HSEsol predicts that CdCaGe (P4/nmm) has a volume of 23.2 A^3/atom.